Simulation summary

formula & space group & functional & result \\
\hline
Mg2Ge2As3P & C2 & DFT (r2SCAN) & vibrational Helmholtz free energy at 50 K 38 meV per atom; vibrational Helmholtz free energy at 100 K 34 meV per atom; vibrational Helmholtz free energy at 200 K 18 meV per atom; vibrational Helmholtz free energy at 600 K -132 meV per atom; vibrational Helmholtz free energy at 1000 K -353 meV per atom \\
AsK$_{4}$Na$_{2}$Sb & P$\bar{6}$m2, No. 187 & r²SCAN+rVV10 & vibrational Helmholtz free energy at 50 K 19 meV per atom; vibrational Helmholtz free energy at 100 K 12 meV per atom; vibrational Helmholtz free energy at 200 K -16 meV per atom; vibrational Helmholtz free energy at 298 K -56 meV per atom; vibrational Helmholtz free energy at 600 K -224 meV per atom; vibrational Helmholtz free energy at 1000 K -505 meV per atom \\
NiIrF6 & P-31c & r²SCAN+U & vibrational Helmholtz free energy at 50 K 56 meV per atom; vibrational Helmholtz free energy at 100 K 54 meV per atom; vibrational Helmholtz free energy at 200 K 43 meV per atom; vibrational Helmholtz free energy at 298 K 24 meV per atom; vibrational Helmholtz free energy at 600 K -73 meV per atom; vibrational Helmholtz free energy at 1000 K -259 meV per atom \\
tau-boride Al$_{3}$B$_{6}$Ni$_{20}$ & - & DFT (r2SCAN) & vibrational Helmholtz free energy at 50 K 54 meV per atom; vibrational Helmholtz free energy at 100 K 52 meV per atom; vibrational Helmholtz free energy at 200 K 42 meV per atom; vibrational Helmholtz free energy at 298 K 24 meV per atom; vibrational Helmholtz free energy at 600 K -72 meV per atom; vibrational Helmholtz free energy at 1000 K -255 meV per atom \\
2H-CuO$_{2}$Sc & P6$_{3}$/mmc, No. 194 & DFT (r2SCAN) & vibrational Helmholtz free energy at 50 K 62 meV per atom; vibrational Helmholtz free energy at 100 K 60 meV per atom; vibrational Helmholtz free energy at 200 K 49 meV per atom; vibrational Helmholtz free energy at 298 K 30 meV per atom; vibrational Helmholtz free energy at 600 K -63 meV per atom; vibrational Helmholtz free energy at 1000 K -243 meV per atom \\
Ca$_{6}$O$_{8}$Pd & Fm$\bar{3}$m, No. 225 & DFT (r2SCAN) & vibrational Helmholtz free energy at 50 K 59 meV per atom; vibrational Helmholtz free energy at 100 K 58 meV per atom; vibrational Helmholtz free energy at 200 K 50 meV per atom; vibrational Helmholtz free energy at 298 K 35 meV per atom; vibrational Helmholtz free energy at 600 K -51 meV per atom; vibrational Helmholtz free energy at 1000 K -222 meV per atom \\
Ba$_{2}$Cd$_{2}$Sb$_{3}$ & C2/m, No. 12 & r²SCAN+rVV10 & vibrational Helmholtz free energy at 50 K 16 meV per atom; vibrational Helmholtz free energy at 100 K 7 meV per atom; vibrational Helmholtz free energy at 200 K -25 meV per atom; vibrational Helmholtz free energy at 298 K -68 meV per atom; vibrational Helmholtz free energy at 600 K -247 meV per atom; vibrational Helmholtz free energy at 1000 K -544 meV per atom \\
orthorhombic-I O$_{2}$Zr & Pbca, No. 61 & DFT (r2SCAN) & vibrational Helmholtz free energy at 50 K 69 meV per atom; vibrational Helmholtz free energy at 100 K 69 meV per atom; vibrational Helmholtz free energy at 200 K 62 meV per atom; vibrational Helmholtz free energy at 298 K 48 meV per atom; vibrational Helmholtz free energy at 600 K -31 meV per atom; vibrational Helmholtz free energy at 1000 K -190 meV per atom \\
Sb$_{2}$SnZn & I$\bar{4}$2d, No. 122 & r²SCAN+rVV10 & vibrational Helmholtz free energy at 50 K 23 meV per atom; vibrational Helmholtz free energy at 100 K 16 meV per atom; vibrational Helmholtz free energy at 200 K -10 meV per atom; vibrational Helmholtz free energy at 298 K -47 meV per atom; vibrational Helmholtz free energy at 600 K -206 meV per atom; vibrational Helmholtz free energy at 1000 K -476 meV per atom \\
tetragonal CuF$_{3}$K & I4/mcm, No. 140 & DFT (r2SCAN) & vibrational Helmholtz free energy at 50 K 41 meV per atom; vibrational Helmholtz free energy at 100 K 38 meV per atom; vibrational Helmholtz free energy at 200 K 23 meV per atom; vibrational Helmholtz free energy at 298 K -3 meV per atom; vibrational Helmholtz free energy at 600 K -121 meV per atom; vibrational Helmholtz free energy at 1000 K -337 meV per atom \\
CoFe$_{7}$ & Im$\bar{3}$m, No. 229 & DFT (r2SCAN) & vibrational Helmholtz free energy at 50 K 42 meV per atom; vibrational Helmholtz free energy at 100 K 40 meV per atom; vibrational Helmholtz free energy at 200 K 28 meV per atom; vibrational Helmholtz free energy at 298 K 7 meV per atom; vibrational Helmholtz free energy at 600 K -101 meV per atom; vibrational Helmholtz free energy at 1000 K -302 meV per atom \\
O$_{9}$P$_{2}$Th$_{2}$ & Cmce, No. 64 & DFT (r2SCAN) & vibrational Helmholtz free energy at 50 K 81 meV per atom; vibrational Helmholtz free energy at 100 K 79 meV per atom; vibrational Helmholtz free energy at 200 K 68 meV per atom; vibrational Helmholtz free energy at 298 K 51 meV per atom; vibrational Helmholtz free energy at 600 K -36 meV per atom; vibrational Helmholtz free energy at 1000 K -204 meV per atom \\
Ru2Si & Pnma & DFT (r2SCAN) & vibrational Helmholtz free energy at 50 K 42 meV per atom; vibrational Helmholtz free energy at 100 K 40 meV per atom; vibrational Helmholtz free energy at 200 K 27 meV per atom; vibrational Helmholtz free energy at 298 K 4 meV per atom; vibrational Helmholtz free energy at 600 K -107 meV per atom; vibrational Helmholtz free energy at 1000 K -312 meV per atom \\
PRu$_{2}$Sb$_{3}$ & Pm, No. 6 & DFT (r2SCAN) & vibrational Helmholtz free energy at 50 K 35 meV per atom; vibrational Helmholtz free energy at 100 K 32 meV per atom; vibrational Helmholtz free energy at 200 K 16 meV per atom; vibrational Helmholtz free energy at 298 K -11 meV per atom; vibrational Helmholtz free energy at 600 K -135 meV per atom; vibrational Helmholtz free energy at 1000 K -358 meV per atom \\
Ba$_{3}$CaIr$_{2}$O$_{9}$ & C2/c, No. 15 & DFT (r2SCAN) & vibrational Helmholtz free energy at 50 K 53 meV per atom; vibrational Helmholtz free energy at 100 K 50 meV per atom; vibrational Helmholtz free energy at 200 K 36 meV per atom; vibrational Helmholtz free energy at 298 K 14 meV per atom; vibrational Helmholtz free energy at 600 K -94 meV per atom; vibrational Helmholtz free energy at 1000 K -294 meV per atom \\
MgNi$_{4}$Y & F$\bar{4}$3m, No. 216 & DFT (r2SCAN) & vibrational Helmholtz free energy at 50 K 35 meV per atom; vibrational Helmholtz free energy at 100 K 32 meV per atom; vibrational Helmholtz free energy at 200 K 17 meV per atom; vibrational Helmholtz free energy at 298 K -9 meV per atom; vibrational Helmholtz free energy at 600 K -131 meV per atom; vibrational Helmholtz free energy at 1000 K -352 meV per atom \\